At the r²SCAN+rVV10 with HSE06 band edges level, a hexagonal CdS(10-10)/hexagonal PrBr₃(10-10) heterostructure (remark: 4f levels left out) shows a VBO (film − the substrate) of 0.958 eV and a CBO (film − the substrate) of -1.16 eV.
According to r²SCAN+rVV10 with HSE06 band edges, P63/mmc K3Bi(10-11) on I4/mmm K2HgO2(101) has a VBO (film − the substrate) of 3.12 eV.
According to r²SCAN+rVV10 with HSE06 band edges, a rhombohedral Sr₂NBr(10-14)/tetragonal AlInP₂(100) [zincblende (110)] heterostructure has a VBO (film − the substrate) of 0.23 eV and a CBO (film − the substrate) of 0.92 eV.
According to r²SCAN+rVV10 with HSE06 band edges, a X₁-La₂SiO₅(10-1)/cubic CaO(100) heterostructure, lattice match 2 has a VBO (film − the substrate) of -0.881 eV and a CBO (film − the substrate) of 0.0485 eV.
At the r²SCAN+rVV10 with HSE06 band edges level, a trigonal La₂O₃(0001)/tetragonal TeO₂(110) heterostructure shows a VBO (film − the substrate) of -0.419 eV and a CBO (film − the substrate) of 0.730 eV.
According to r²SCAN+rVV10 with HSE06 band edges, F-43m CdTe(110) on I-42d CuGaSe2(110) has a VBO (film − the substrate) of -0.239 eV and a CBO (film − the substrate) of -0.311 eV.
According to r²SCAN+rVV10 with dielectric-dependent hybrid r²SCAN band edges, a tetragonal ZnSnP₂(110)/cubic Ge(110) heterostructure (remark: not checked against measurements) has a VBO (film − the substrate) of -0.87 eV and a CBO (film − the substrate) of 0.30 eV.
According to r²SCAN+rVV10 with HSE06 band edges, a trigonal AgScSe₂(10-12)/tetragonal TeO₂(100) heterostructure has a VBO (film − the substrate) of 2.52 eV and a CBO (film − the substrate) of -0.256 eV.
At the r²SCAN+rVV10 with HSE06 band edges level, a eulytite-type Bi₄Ge₃O₁₂(110)/cubic CdS(110) heterostructure shows a VBO (film − the substrate) of -0.816 eV.
According to r²SCAN+rVV10 with HSE06 band edges, a tetragonal PbClF(001)/rock-salt MgO(100) heterostructure has a VBO (film − the substrate) of -1.85 eV.
According to r²SCAN+rVV10, a cubic CdS(100)/tetragonal AlInP₂(001) [zincblende (100)] heterostructure, lattice match 4 (remark: not checked against measurements) has a VBO (film − the substrate) of -0.51 eV and a CBO (film − the substrate) of -0.79 eV.
According to r²SCAN+rVV10 with HSE06 band edges, P-4m2 Ga2AsP(001) [zincblende (100)] on I-4 ZnGa2Se4(100) has a VBO (film − the substrate) of 1.53 eV and a CBO (film − the substrate) of 0.86 eV.
According to r²SCAN+rVV10 with HSE06 band edges, a tetragonal SrHCl(001)/tetragonal Cu₂ZnSiTe₄(001) heterostructure has a VBO (film − the substrate) of -2.54 eV and a CBO (film − the substrate) of 1.62 eV.
At the r²SCAN+rVV10 level, I-42d ZnSiAs2(110) on I-42d AgGaS2(110), fit 2 (remark: this method missed its lab check) shows a VBO (film − the substrate) of 0.70 eV and a CBO (film − the substrate) of 0.45 eV.
At the r²SCAN+rVV10 with HSE06 band edges level, a tetragonal PbF₄(001)/rhombohedral CaPtF₆(11-20) heterostructure shows a VBO (film − the substrate) of -2.21 eV and a CBO (film − the substrate) of -3.10 eV.
According to r²SCAN+rVV10 with dielectric-dependent hybrid r²SCAN band edges, a tetragonal Ga₂AsP(100) [zincblende (110)]/tetragonal ZnSnP₂(110) heterostructure (remark: not checked against measurements) has a VBO (film − the substrate) of 0.12 eV and a CBO (film − the substrate) of 0.19 eV.
According to r²SCAN+rVV10 with HSE06 band edges, P4/nmm LaOF(001) on F-43m DyNiSb(100) (remark: 4f levels left out) has a VBO (film − the substrate) of -4.10 eV and a CBO (film − the substrate) of 1.86 eV.
At the r²SCAN+rVV10 with HSE06 band edges level, a B1 NaI(100)/cubic SiC₂N₄(100) heterostructure, lattice match 2 shows a VBO (film − the substrate) of 0.282 eV and a CBO (film − the substrate) of -0.813 eV.
At the r²SCAN+rVV10 with HSE06 band edges level, a hexagonal CuI(11-20)/orthorhombic CrSBr(001) heterostructure shows a VBO (film − the substrate) of 0.98 eV and a CBO (film − the substrate) of 1.84 eV.
According to r²SCAN+rVV10 with HSE06 band edges, a cubic GaN(100)/orthorhombic ScAlN₂(010) [wurtzite (10-10)] heterostructure has a VBO (film − the substrate) of 0.75 eV and a CBO (film − the substrate) of -0.45 eV.
At the r²SCAN+rVV10 with HSE06 band edges level, a rock-salt MgO(100)/tetragonal InGaAs₂(001) [zincblende (100)] heterostructure shows a VBO (film − the substrate) of -3.21 eV and a CBO (film − the substrate) of 2.93 eV.
According to r²SCAN+rVV10 with HSE06 band edges, a cubic ZnSe(110)/rhombohedral RbTmO₂(0001) heterostructure, lattice match 2 (remark: 4f levels left out) has a VBO (film − the substrate) of -1.74 eV and a CBO (film − the substrate) of -4.51 eV.
At the r²SCAN+rVV10 with HSE06 band edges level, a monoclinic GaTe(20-1)/orthorhombic Ba₃P₄(110) heterostructure shows a VBO (film − the substrate) of -0.99 eV and a CBO (film − the substrate) of -0.41 eV.
According to HSE06 hybrid DFT, F-43m AlSb(110) on I-42d CdSnAs2(110), fit 4 (remark: this method missed its lab check) has a VBO (film − the substrate) of 0.23 eV and a CBO (film − the substrate) of 1.59 eV.